First-principles data

We ran r2SCAN+rVV10 shifted to the HSE06 gap on K3Ce2NpSe6 (C2/m) and found that its calculated absorption onset energy minus bandgap is 0.29 eV, its lowest photon energy with direct absorption coefficient α_dir ≥ 10 μm⁻¹ is 2.93 eV, its α_direct at λ = 589 nm is 0.00 per μm and its maximum theoretical PV efficiency for a 0.5-micrometer-thick absorber (direct absorption only) is 11.3 %. We ran r2SCAN shifted to the HSE06 gap on Mg5P8 (C2/m) and found that its calculated absorption onset energy minus bandgap is 0.97 eV, its lowest photon energy with direct absorption coefficient α_dir ≥ 10 μm⁻¹ is 2.57 eV, its α_direct at λ = 589 nm is 0.84 per μm and its maximum theoretical PV efficiency for a 0.5-micrometer-thick absorber (direct absorption only) is 11.2 %. When Li4Sc3InS8 (R-3m) is calculated with r2SCAN shifted to the HSE06 gap, the calculated absorption onset energy minus bandgap is 0.11 eV, the lowest photon energy with direct absorption coefficient α_dir ≥ 10 μm⁻¹ is 3.36 eV, the α_direct at λ = 589 nm is 0.00 per μm and the maximum theoretical PV efficiency for a 0.5-micrometer-thick absorber (direct absorption only) is 12.4 %. We ran r2SCAN+rVV10 shifted to the HSE06 gap on ZrP2Se7 (Fddd) and found that its calculated absorption onset energy minus bandgap is 0.24 eV, its lowest photon energy with direct absorption coefficient α_dir ≥ 10 μm⁻¹ is 2.60 eV, its α_direct at λ = 589 nm is 4.0 per μm and its maximum theoretical PV efficiency for a 0.5-micrometer-thick absorber (direct absorption only) is 20.3 %. We ran r2SCAN+rVV10 shifted to the HSE06 gap on Cs4OAt2 (I4/mmm) and found that its calculated absorption onset energy minus bandgap is 1.67 eV, its lowest photon energy with direct absorption coefficient α_dir ≥ 10 μm⁻¹ is 4.94 eV, its α_direct at λ = 589 nm is 0.072 per μm and its maximum theoretical PV efficiency for a 0.5-micrometer-thick absorber (direct absorption only) is 5.8 %. We ran r2SCAN+U shifted to the HSE06 gap on CaMg14CrO16 (Pmmm) and found that its calculated absorption onset energy minus bandgap is 0.94 eV, its lowest photon energy with direct absorption coefficient α_dir ≥ 10 μm⁻¹ is 3.10 eV, its α_direct at λ = 589 nm is 0.00 per μm and its maximum theoretical PV efficiency for a 0.5-micrometer-thick absorber (direct absorption only) is 2.4 %. When CaMo(PO4)2 (C2/m) is calculated with r2SCAN+U shifted to the HSE06 gap, the calculated absorption onset energy minus bandgap is 1.06 eV, the lowest photon energy with direct absorption coefficient α_dir ≥ 10 μm⁻¹ is 3.76 eV, the α_direct at λ = 589 nm is 0.48 per μm and the maximum theoretical PV efficiency for a 0.5-micrometer-thick absorber (direct absorption only) is 5.8 %. When Rb2Ni3Te4 (Fmmm) is calculated with r2SCAN+rVV10 shifted to the HSE06 gap, the calculated absorption onset energy minus bandgap is 0.64 eV, the lowest photon energy with direct absorption coefficient α_dir ≥ 10 μm⁻¹ is 2.09 eV, the α_direct at λ = 589 nm is 11 per μm and the maximum theoretical PV efficiency for a 0.5-micrometer-thick absorber (direct absorption only) is 17.3 %.